BaSiP2 (space group I-42d), temperature: 600, bands: hse06, carriers: holes, doping: 19; derived from AMSET without the carriers' screening of phonons (r²SCAN's bands fitted to HSE06's, with spin-orbit coupling), and from the phonons' Boltzmann equation (r²SCAN); dimensionless figure of merit at 600 K, optimized over hole concentration, with the phonon thermal conductivity scaled from 300 K: 0.189
Hg2GeTe4 (space group I-4), temperature: 300; derived from AMSET without the carriers' screening of phonons (r²SCAN's bands fitted to HSE06's, with spin-orbit coupling), and from the phonons' Boltzmann equation (r²SCAN+rVV10); dimensionless figure of merit at 600 K, optimized over hole concentration, with the phonon thermal conductivity scaled from 300 K: 0.79